Simulation summary

cesium iron pyrophosphate (P2_1/c, no. 14) by r2SCAN+U => lowest optical vibration at Γ in either order 43 cm⁻¹, spin-phonon shift at Γ 2 cm⁻¹
ilmenite-type NiMnO3 by r2SCAN+U => lowest optical vibration at Γ in either order 196 cm⁻¹, spin-phonon shift at Γ 26 cm⁻¹